compound	space group	case	functional	remark	result
Sr₂IrNbO₆	C2/m, no. 12	-	hybrid DFT (HSE06)	-	electronic permittivity 5.59; refractive index 2.36; birefringence 0.015; reflectance below the gap 0.164; electronic polarisability 18.2 Å³ per formula unit
Zr2TiCu	P4/mmm	-	DFT (r2SCAN)	-	volume 19 Å³ per atom
ordered Zr₀.₅Ti₀.₅O₂(100) surface	P4̄2₁m, no. 113	t_film = 11.8 Å	OFR2	doubtful: it includes the strain energy of another functional's geometry	surface energy 1.1 J/m²
SrCaZnSb₂	Cmc2₁, no. 36	-	r2SCAN+rVV10 shifted to the HSE06 gap	-	refractive index at long wavelengths 3.28; electronic permittivity 10.7; refractive index at 589 nm 4.05; birefringence at long wavelengths 0.076; birefringence at 589 nm 0.407; onset of direct absorption at 1 per μm 0.95 eV
Ba₂Bi₂Se₅	P3̄m1, no. 164	-	r2SCAN+rVV10	-	electron mass (in the ab plane) 0.25 m_e; electron mass (along c) 1.1 m_e
In₃Sn	I4/mmm, no. 139	-	DFT (r2SCAN)	-	states at the Fermi level 0.45 per eV per atom
C3H6N8O	P21/c	at 1 GPa	r2SCAN+D3(BJ)	-	computed band gap 3.4 eV
lithium calcium silicate (Li₂CaSiO₄)	I4̄2m, no. 121	negative charge carriers (e⁻)	HSE06 + SOC	-	Seebeck coefficient at 300 K (doping 1e+18 per cm³) -403 μV/K; Seebeck coefficient at 300 K (doping 1e+19 per cm³) -213 μV/K; Seebeck coefficient at 300 K (doping 1e+20 per cm³) -67 μV/K
Y2InSe	R-3m	-	r2SCAN+rVV10	-	interband ε2 (0.5 eV) 7.0; interband ε2 (0.75 eV) 12; interband ε2 (1 eV) 23; interband ε2 (1.25 eV) 25; interband ε2 (1.5 eV) 24; interband ε2 (2 eV) 15
C5H4O3	P21/c	-	r2SCAN+rVV10	-	bulk modulus 15 GPa
Mn(NH3)2F2	C2/m	-	r2SCAN+U+rVV10	-	mean Bader charge (Mn) 1.58 e; mean Bader charge (N) -1.24 e; mean Bader charge (H) 0.43 e; mean Bader charge (F) -0.84 e
Eu₄OCl₆	P6₃mc, no. 186	-	r2SCAN+rVV10	-	rms displacement along one axis at 0 K (Eu) 0.040 Å; rms displacement along one axis at 0 K (O) 0.058 Å; rms displacement along one axis at 0 K (Cl) 0.060 Å
GdYO₃	Pnma, no. 62	-	hybrid DFT (HSE06)	-	computed least direct gap 6.16 eV
UP₂S₇	Fddd, no. 70	-	r2SCAN+rVV10	-	elastic constant (C11) 18.0 GPa; elastic constant (C12) 12.1 GPa; elastic constant (C13) 8.3 GPa; elastic constant (C22) 29.2 GPa; elastic constant (C23) 13.6 GPa; elastic constant (C33) 66.7 GPa
B2 TiTc	-	-	DFT (r2SCAN)	-	highest mode slope 2.1 cm-1/GPa; highest mode Gruneisen parameter 1.64; least Gruneisen parameter of modes from 50 cm-1 1.64; bulk modulus 215 GPa
Nb₃Si₁.₅B₀.₅	P4/mbm, no. 127	substitutionally disordered alloy	DFT (r2SCAN)	-	formation energy -0.7 eV per atom